Calculated properties

crystal; symmetry; case; functional; result
In2B6N5P3; P3m1; -; PBEsol; lowest zone-center optical phonon frequency (negative if imaginary) 35.01 cm^-1
ZnMg3Ca2; #166; -; PET-OMAD-S (machine-learned potential); lowest zone-center optical phonon frequency (negative if imaginary) 68.99 cm^-1
AlIrMnTa; #216; -; MACE-MPA-0 (machine-learned potential); lowest zone-center optical phonon frequency (negative if imaginary) 152.0 cm^-1
CsCd4P2As; P4/mmm; -; HSE06; lowest zone-center optical phonon frequency (negative if imaginary) 30.96 cm^-1
Pt2Ge3SeTe4; #44; -; r2SCAN; lowest zone-center optical phonon frequency (negative if imaginary) 39.90 cm^-1
Cd4S3Te; #156; -; PBEsol; "lowest zone-center optical phonon frequency (negative if imaginary) 24.57 cm^-1; average lattice thermal conductivity at 300 K 3.583 W/m·K; c-axis component of the lattice thermal conductivity tensor at 300 K 2.329 W/m·K; mean κ_lat of the monoisotopic crystal at T = 300 K 3.665 W/m·K"
Al2In3P4Sb; #44; -; PBEsol; lowest zone-center optical phonon frequency (negative if imaginary) 40.38 cm^-1
CaPtPb2O6; Cmmm; at 5 GPa; HSE06; lowest zone-center optical phonon frequency (negative if imaginary) 77.97 cm^-1
CoFeMoSi; #216; -; PET-OMat-S (machine-learned potential); lowest zone-center optical phonon frequency (negative if imaginary) 178.8 cm^-1
Co7Ti6; #166; -; PBEsol; lowest zone-center optical phonon frequency (negative if imaginary) 96.95 cm^-1
Cd5SeTe4; #160; -3% equibiaxial strain in (0001), other strain components zero; r2SCAN; lowest zone-center optical phonon frequency (negative if imaginary) 18.70 cm^-1
Pd2Nb3; #139; -; PET-OMat-S (machine-learned potential); lowest zone-center optical phonon frequency (negative if imaginary) 75.66 cm^-1